DFT results

1. DyLiSe2 (space group R-3m, no. 166): DFT (r2SCAN) Li c-axis RMS displacement at 298 K 0.187 Å, root-mean-square displacement of lithium perpendicular to the c axis at 298 K 0.208 Å, Dy c-axis RMS displacement at 298 K 0.109 Å, root-mean-square displacement of dysprosium perpendicular to the c axis at 298 K 0.086 Å, Se c-axis RMS displacement at 298 K 0.096 Å, root-mean-square displacement of selenium perpendicular to the c axis at 298 K 0.093 Å
2. SnIn4CaS8 (space group R3m, no. 160): r2SCAN+rVV10 bare intraband plasma frequency ħω_p 1.65 eV, smallest eigenvalue of the unscreened plasma frequency tensor 1.52 eV, ħω of the lowest plasmon 0.64 eV, interband transition threshold 0.69 eV, transparency window width above the plasmon energy 0.05 eV, αs (opaque sample) 79 %
3. Zr6OS (space group R-3, no. 148): DFT (r2SCAN) nearest-neighbour bond length d(Zr–O) 2.27 Å, nearest-neighbour bond length d(Zr–S) 2.48 Å
4. TaO(PO4) (space group Pnma): DFT (r2SCAN) electron density-of-states effective mass 2.8 mₑ, effective density of states in the conduction band at 300 K 1.2e+20 per cm³, energy separation between the two lowest conduction bands 0.00 eV, valence-band hole effective mass 2.5 mₑ, density-of-states mass md* for holes 6.7 mₑ, effective density of states in the valence band at 300 K 4.3e+20 per cm³
5. NiRh3La2 (space group R-3m, no. 166), Co-for-Rh substitution (CoRh), substitution level 1/12: optB88-vdW (remark: doubtful: it includes the strain energy of another functional's geometry) substitution energy 1.1 eV
6. La5AgTi2O7S5 (space group Pnma): DFT (r2SCAN) Vzz at the Ag nucleus -4.33 ×10²¹ V/m², quadrupole asymmetry parameter for silver 0.89
7. LiCuAl2Se4 (space group I-42m): DFT-PBEsol conduction-band effective mass 0.18 mₑ
8. monolayer α-In2Se3 (tetrahedral In down) on Pt3Sn(111): r2SCAN+rVV10 with HSE06 band edges (remark: this method failed a lab check: a barrier's change between two contacts, against spectra) n-type Schottky barrier 0.76 eV, p-type Schottky barrier 0.778 eV